Computed values

| Compound | Space group | Method | Result |
|---|---|---|---|
| Ru2 Ta3 W1 | Imma, #74 | r2SCAN+D3(BJ)-ATM | conventional cell volume (Z = 4) 382.7 Å³ |
| N2 O2 S2 Se1 | C2/c, #15 | r2SCAN+D4 | volume of the conventional unit cell 498.4 Å³; number of formula units Z 4 |
| Ba1 Ca1 O6 Ti2 | Pmm2, #25 | SevenNet-l3i5 (machine-learned potential) | cell volume 127.2 Å³; number of formula units Z 1 |
| Ca2 O6 Ta1 W1 | P21/m, #11 | r2SCAN+U | cell volume (Z = 2) 245.4 Å³ |